First-principles data

Compound  Symmetry  Theory  Hole polaron binding energy (Fröhlich model) [meV]  Fröhlich binding energy for electrons [meV]
ordered In₀.₈₇₅Al₀.₁₂₅As  F4̄3m  DFT (r2SCAN)  7  2